Calculated properties

Formula & Space group & Case & Theory & Median free path ℓ of the phonons that carry heat [nm] & Median group velocity v_g of the heat carriers [km s⁻¹] & Median τ_ph (heat carriers) [ps] \\
\hline
GeTe & Pnma & at 600 K & r2SCAN+rVV10 & 9.3 & 1.5 & 5.5 \\
HoAuSn & F-43m & at 600 K & r²SCAN & 23 & 1.9 & 12 \\
SbO(PO4) & C2/c & at 300 K & r²SCAN & 32 & 3.4 & 8.1 \\
indium tellurate & Pnnm, No. 58 & at a temperature of 300 K & r²SCAN & 87 & 2.7 & 27 \\